1. Ti4Ag3AuZn8 (I4/mmm): GGA-PBEsol conventional cell volume 488.8 Å³, number of atoms in the cell 32
2. CaNaO4Sb (Pbcn, orthorhombic): r²SCAN conventional cell volume 382.2 Å³, number of atoms in the cell 28
3. Co2CrGe (P4/mmm): r²SCAN conventional cell volume 46.24 Å³, number of formula units Z 1
4. N3ThV (P1, triclinic): r²SCAN conventional cell volume (20 atoms) 238.6 Å³